compound & space group & functional & result \\
\hline
InGa₄AlAs₃N₃ & P1, #1 & PET-MAD-S 1.6 (machine-learned potential) & unit cell volume 201.5 Å³; number of atoms in the cell 12 \\
TlSnS₂ & R3̄m, #166 & DFT-r2SCAN & cell volume (hexagonal axes) 298.1 Å³; number of formula units Z 3; volume per atom 24.84 Å³ \\